DFT results

With optB88-vdW, we obtain for ZnSb2Te (#160) an average volume per atom of 32.2 Å3/atom.
With DFT-r2SCAN, we obtain for Al5Mn2Ge5 (#63) a Bader volume averaged over Mn sites of 12.6 Å^3, a Bader volume averaged over Al sites of 9.4 Å^3 and a Bader volume averaged over Ge sites of 24.9 Å^3.